Simulation summary

We ran PET-MAD-S 1.6 (machine-learned potential) on AgGa2SbSe2 (I-4m2) and found that its conventional cell volume (Z = 2) is 318.1 Å³.